Calculated properties

Task: estimate the r²SCAN result for SrAs2O6 in P63/mcm.
Answer: mean sound velocity (Debye average) 3.89 km/s, max. P-wave velocity V_P over all directions 7.62 km/s, lowest elastic wave velocity along any direction 2.92 km/s, longitudinal acoustic impedance of the polycrystalline aggregate 32.1 MRayl and Cahill–Watson–Pohl κ_L,min at room temperature 1.17 W/mK